DFT results

crystal; space group; method; total spin moment [μB/formula unit]
CaCu5-type LaCo5; P6/mmm, #191; AM05; 6.70
CsFeO2; I-42d, #122; r²SCAN+U; 0.00
Ni3Te4; Fd-3m; PBE; 0.00
Ir3Co; I4/mmm, #139; HSE06; 2.74
Au2Pb; Fd-3m, #227; r2SCAN; 0.00
KLa3In2Te3; P3m1; r²SCAN+rVV10; 0.00
Ta2W2O11; R-3m, #166; r²SCAN+rVV10; 0.00
Rb2(NO2)Br; Pbca, #61; HSE06+D3; 0.00